Simulation summary

Formula, Symmetry, Theory, Result
Fe3ZnCd2, P4/mmm, DFT-PBEsol, conventional cell volume 84.95 Å³; number of formula units Z 1
Zn3SeTeS, Cc, DFT (r2SCAN), conventional cell volume 561.6 Å³; number of atoms in the cell 24
Cu2TlSe2 (copper thallium selenide), I4/mmm, PET-OMAD-S (machine-learned potential), cell volume V (10 atoms) 201.2 Å³; volume per atom 20.12 Å³
Th2N2Te, I4/mmm, DFT-PBE, unit cell volume 221.9 Å³; number of formula units Z 2
BeSiSb2, I-42d, hybrid DFT (HSE06), conventional cell volume (16 atoms) 389.2 Å³
Ca3CdO4 (calcium cadmium oxide), Cmmm, DFT (r2SCAN), unit cell volume (16 atoms) 216.3 Å³
Cs-Mg-Bi compound CsMg4Bi3, P4/mmm, DFT (LDA), cell volume (8 atoms) 253.2 Å³
Y3NpSb4 (yttrium neptunium antimonide), Pm-3m, hybrid DFT (HSE06), cell volume 238.0 Å³; number of atoms in the cell 8